rhombohedral CaLaAsTe (space group R3m, no. 160)
functional: r²SCAN
entropy at 298.15 K: 158.84 J/(mol K)

trigonal ordered MgS₀.₅Te₀.₅ (space group P3m1, no. 156)
functional: PBEsol
entropy at 298.15 K: 65.94 J/(mol K)

hexagonal MoP (space group P6₃/mmc, no. 194)
functional: PBEsol
entropy at 298.15 K: 45.56 J/(mol K)

trigonal Pb₃SSe₂ (space group P3̄m1, no. 164)
functional: PET-OMAD-S (machine-learned potential)
entropy at 298.15 K: 304.50 J/(mol K)

tetragonal BaAl₂Te₄ (space group I422, no. 97)
functional: PET-OMAD-S (machine-learned potential)
entropy at 298.15 K: 298.27 J/(mol K)

hexagonal NbS (space group P6̄m2, no. 187)
functional: PBEsol
entropy at 298.15 K: 47.60 J/(mol K)

tetragonal KZnSb (space group P4/nmm, no. 129)
functional: PET-OMAD-S (machine-learned potential)
entropy at 298.15 K: 132.54 J/(mol K)

hexagonal TaVB₄ (space group P6/mmm, no. 191)
functional: PET-OMAD-S (machine-learned potential)
entropy at 298.15 K: 82.26 J/(mol K)

2H-YCuO₂ (space group P6₃/mmc, no. 194)
functional: PET-OMAD-S (machine-learned potential)
entropy at 298.15 K: 94.60 J/(mol K)

PbFCl-type ZrOS
functional: PET-OMAD-S (machine-learned potential)
entropy at 298.15 K: 59.16 J/(mol K)

tetragonal SrS₂ (space group I4/mcm, no. 140)
functional: PET-OMAD-S (machine-learned potential)
entropy at 298.15 K: 97.98 J/(mol K)

trigonal CaMg₂PAs (space group P3m1, no. 156)
functional: PET-OMAD-S (machine-learned potential)
entropy at 298.15 K: 142.45 J/(mol K)